Within r2SCAN, Ti3SiC in #63 is found to have a unit cell volume (20 atoms) of 270.3 Å³.
Within r2SCAN, CuAgIn in #62 is found to have a unit cell volume of 202.8 Å³ and a number of formula units Z of 4.